First-principles data

When MgAg3Zn3 [P63/m] is calculated with DFT (r2SCAN), the energy above hull is 18 meV/atom, the cohesive energy is 2.19 eV/atom, the states at Fermi level is 0.26 per eV per atom, the unenhanced Sommerfeld coefficient is 4.20 mJ/(mol K²) and the density is 8.09 g/cm³.